{"compound": "SrCu2O2", "space_group": "I41/amd", "measured": "density 5.51 g/cm³ (single crystal, direct density measurement)", "method": "PBEsol", "density [g/cm³]": 5.73, "energy above competing phases [meV/atom]": 29}
{"compound": "amorphous Ti40Nb11Bi8Te41 oxide", "method": "r2SCAN+rVV10", "remark": "a learned potential made the glass", "density [g/cm³]": 5.05}